r2SCAN predicts that LuO3 [Cmcm] (-1% biaxial strain in the (001) plane) has a longest distance from Lu to its first shell of neighbours of 2.214 Å and a strain normal to the (001) plane of 0.818 %.